DFT results

r2SCAN+rVV10 run on CsAg2AuS2 in C2/m finished: average atomic basin volume of cesium from Bader analysis = 36.9 Å³, average atomic basin volume of silver from Bader analysis = 24.7 Å³, average atomic basin volume of gold from Bader analysis = 29.2 Å³, average atomic basin volume of sulfur from Bader analysis = 27.0 Å³
r2SCAN+rVV10 run on Ba₂SiS₄ in Pnma finished: computed minimum direct band gap = 3.51 eV
r2SCAN run on Cu₅Sn in Cmmm finished: occupation n_3d per Cu atom = 9.8, centroid of the occupied Cu 3d PDOS (EF = 0) = -3.23 eV, occupation n_5s per Sn atom = 1.5, centroid of the occupied Sn 5s PDOS (EF = 0) = -8.15 eV, occupation n_5p per Sn atom = 3.3, centroid of the occupied Sn 5p PDOS (EF = 0) = -4.26 eV
r2SCAN run on La₅Rh₃Al₂ in I2₁3 finished: electronic DOS at the Fermi energy = 0.98 per eV per atom
r2SCAN run on CaLa₆In₅ in Immm (remark: metallic, and in good metals electrons carry most of the heat) finished: ratio of bulk to shear moduli (K/G) = 3.35, longitudinal sound velocity vL = 3.15 km/s, transverse sound velocity = 1.46 km/s, average elastic wave velocity vm = 1.64 km/s, TD = 154 K, minimum lattice thermal conductivity κ_min = 0.34 W m⁻¹ K⁻¹
r2SCAN+rVV10 run on Ia-3 In2O3(110) on R-3 MgTiO3(10-14) finished: interfacial work of separation = 1.56 J m-2, shortest distance across the interface = 1.91 Å, interface dipole Δ = -0.58 eV
r2SCAN+rVV10 run on Cs₂TeCl₆(111) grown on hexagonal CdSe(101̄0) finished: interfacial work of separation = 0.214 J m-2, shortest distance across the interface = 2.74 Å, interface dipole Δ = -0.852 eV
HSE06 run on Sr₂OTe in Cmcm, (110) facet, 8.1 Å thick finished: surface ionization energy = 4.8 eV
r2SCAN run on Y3Mg3CuAuAl in P-6 finished: CIELAB lightness L* = 84, CIELAB a* = -3, yellowness (b*) = 8, chroma C* = 9
r2SCAN with HSE06 band edges run on a-HfO₂ with a FeZr overlayer (remark: a learned potential made the glass; doubtful) finished: p-type Schottky barrier = 4.312 eV
r2SCAN+rVV10 run on Tl₂UCl₅F in Cm finished: ΔE_hull = 39 meV atom⁻¹, cohesive energy of the solid = 4.02 eV atom⁻¹, crystal density = 5.55 g cm⁻³, formation energy per atom including spin-orbit coupling = -1.957 eV atom⁻¹
r2SCAN+rVV10 run on CrO₂(100) grown on Fe₃C(110), lattice match 2 finished: interfacial work of separation = 2.57 J m-2, shortest distance across the interface = 1.84 Å, contact potential difference = 2.12 eV